Computed values

Within r2SCAN meta-GGA, ScBN2 (Pmc21, orthorhombic) is found to have a unit cell volume (Z = 2) of 77.28 Å³ and a volume per atom of 9.661 Å³.
Within DFT (PBEsol), CsRbSiBrI5 (Imm2, orthorhombic) is found to have a unit cell volume of 692.0 Å³ and a number of formula units Z of 2.
Within PET-OMAD-S (machine-learned potential), Hf2Nb7C6 (P1, triclinic) is found to have a unit cell volume of 196.2 Å³ and a number of atoms in the cell of 15.
TiV3 (Fm-3m, cubic) was studied in r2SCAN meta-GGA, where its unit cell volume equals 238.2 Å³, its number of atoms in the cell equals 16 and its volume per atom equals 14.89 Å³.